- Cd3HgZn2Se6 in P3m1: Stillinger-Weber (force field) unit cell volume 311.5 Å³, number of atoms in the cell 12